DFT results

Q: What does r2SCAN give for glassy In0.65Zn0.35O1.325 (remark: a learned potential made the glass)?
A: The static dielectric constant is 15.746.

Q: What does r2SCAN+U give for BaYbCo4O7 (No. 9)?
A: The calculated band gap is 0.53 eV.

Q: What does r2SCAN give for PbCu2(SeO3)2Br2 (No. 63)?
A: The energy above hull is 0.0 meV/atom, the cohesive energy is 3.58 eV/atom, the density is 5.35 g/cm³ and the formation energy with spin-orbit coupling is -0.829 eV/atom.

Task: estimate the r2SCAN and PBEsol+U result for spinel magnesium thiochromite.
Answer: electronic permittivity 8.20, ionic permittivity 3.07, refractive index 2.86, birefringence 0.000, reflectance below the gap 0.233 and electronic polarisability 22.2 Å³ per formula unit

Q: What does HSE06 give for Sr6As2PI3 (C2/m)?
A: The calculated band gap is 2.15 eV.

Q: What does r2SCAN give for Pd5CuBi2 (No. 51)?
A: The permittivity at 633 nm (ε1) is -4.2 and the permittivity at 633 nm (ε2) is 20.

Q: What does r2SCAN+rVV10 with HSE06 band edges give for a vacant In site in Cu2InGaTe2Se2 (No. 5)?
A: The unpaired electrons (charge -2) is 1 and the unpaired electrons (charge -3) is 0.00.

Q: What does r2SCAN with HSE06 band edges give for Al on Sn's site in Ca6SnO8 (Fm-3m) (remark: further charges may be stable)?
A: The emission width at 300 K (electron capture at charge 0) is 0.72 eV.

Task: estimate the HSE06 result for KCuHF6 (No. 1).
Answer: calculated least direct gap 2.84 eV

Q: What does r2SCAN+rVV10 give for YB (No. 166)?
A: The layer strain when freed is -1.5 %, the layer spacing in the crystal is 7.07 Å and the shortest contact between layers is 3.84 Å.

Task: estimate the r2SCAN + spin-orbit coupling result for Tl2InGaSe4 (No. 82).
Answer: valence spin splitting 2 meV and conduction spin splitting 260 meV

Task: estimate the r2SCAN+rVV10 result for C24H32FeN2O10 (No. 2).
Answer: net moment 0.06 μB/atom